Crystal & Space group & Case & Theory & Result \\
\hline
Ag3NSeO3 & R3c & - & r2SCAN meta-GGA & high-frequency dielectric constant ε_∞ 5.13; ionic dielectric constant 3.79; real part of the refractive index 2.26; double refraction 0.023; reflectance in the transparent region below the gap 0.150; clamped-ion polarisability 16.5 Å³ per formula unit \\
FePtPdNi & R3m & - & PBEsol+DMFT & largest local d moment surviving at long times in the paramagnet 2.687 μ_B; highest instantaneous on-site magnetic moment of the d electrons 2.874 μ_B \\
AgCuGeSe3 & Cc & electrons & HSE06 with spin–orbit coupling & (PF/τ)_max (300 K, abs(S) ≥ 100 μV/K) 1.0 ×10¹⁰ W/(m K² s); (PF/τ)_max (600 K, abs(S) ≥ 100 μV/K) 3.0 ×10¹⁰ W/(m K² s) \\
molybdenite (molybdenum disulfide) & P63/mmc & complex formed by N at the S position and W at the Mo position & HSE06 hybrid DFT & (0/−1) acceptor level above the valence band 0.28 eV; (0/−1) acceptor level below the conduction band 1.15 eV \\
CuCoPdO4 & Imma & for T = 600 K & r2SCAN+U & frequency at 50% cumulative lattice thermal conductivity for 100 nm grains 88 cm⁻¹; frequency at 90% cumulative lattice thermal conductivity for 100 nm grains 308 cm⁻¹ \\
ThCu2 & P6/mmm & - & r2SCAN meta-GGA & elastic modulus c11 163 GPa; elastic modulus c12 98.2 GPa; elastic modulus c13 75.8 GPa; elastic modulus c33 116 GPa; elastic modulus c44 29.3 GPa \\
Mo2CoB2(011) surface & Immm & half a plane of Co termination above MoB & r2SCAN meta-GGA & mean tensile surface stress (τ_11 + τ_22)/2 3.5 N/m \\
Zr8Co2IrCu & C222 & - & r2SCAN meta-GGA & Zr 4d partial density of states at the Fermi level per eV per Zr atom 1.07; Co 3d partial density of states at the Fermi level per eV per Co atom 0.68; Ir 5d partial density of states at the Fermi level per eV per Ir atom 0.35; Cu 3d partial density of states at the Fermi level per eV per Cu atom 0.12 \\
Y4GeO8 & Pnma & H interstitial & HSE06 hybrid DFT & (+1/−1) transition level above the valence band 3.13 eV; (+1/−1) transition level below the conduction band 1.88 eV \\
ordered BePbAs0.5P1.5 & C2 & - & r2SCAN meta-GGA & electronic dielectric permittivity ε_el (r2SCAN meta-GGA) 14.73 \\
Ir4In4AlB & C2/m & - & PET-OMAD-S (machine-learned potential) & lowest optical-branch frequency at the BZ center (negative for an imaginary mode) 72.38 cm⁻¹ \\
Rb2Mg5As4 & Cmcm & As monovacancy, at (0, 0.27, 0.1), Wyckoff 8f & r2SCAN+rVV10 with HSE06 band edges & ZPL of the conduction-band-to-defect transition (initial charge state +2) 1.69 eV; Franck-Condon shift d_FC for capture of an electron by a center of charge +2 0.36 eV; average phonon energy for electron capture in charge state +2 26 meV; lower bound to the Huang-Rhys S factor for electron capture at a centre in charge state +2 14.1; classical electron capture barrier for charge state +2 1.22 eV; emission peak energy for radiative electron capture in charge state +2 1.33 eV \\
BaNi5Sb2 & Immm & - & r2SCAN meta-GGA & nearest-neighbour Ni–Ni distance 2.34 angstrom; minimum Ni–Sb interatomic distance 2.45 angstrom; minimum Ba–Ni interatomic distance 3.23 angstrom \\
antifluorite rubidium sulfide & Fm-3m & n-type conduction & HSE06 with spin–orbit coupling & maximum power factor divided by relaxation time at room temperature 2.5 ×10¹⁰ W/(m K² s); maximum power factor divided by relaxation time at 600 K 6.9 ×10¹⁰ W/(m K² s); maximum power factor divided by relaxation time at 900 K 12 ×10¹⁰ W/(m K² s) \\
V2O & P-3m1 & - & PBEsol+DMFT & calculated VBM–CBM gap 0.00 eV \\
Ti5TaAl2C4 & P-3m1 & neutral Ti monovacancy (site 3 of 3), 48-site supercell, all Δμ = 0 relative to the elemental phases & r2SCAN meta-GGA & formation enthalpy 7.68 eV \\